- Ag4AuAl (Cmmm): r2SCAN meta-GGA E_above_hull 56 meV atom⁻¹, cohesive energy (E_coh) 3.17 eV per atom, DOS(E_F) 0.27 per eV per atom, Sommerfeld parameter γ from the bare DOS at E_F 3.78 mJ/(mol K²), mass density 10.75 g cm⁻³, ΔH_f (incl. SOC) -0.092 eV per atom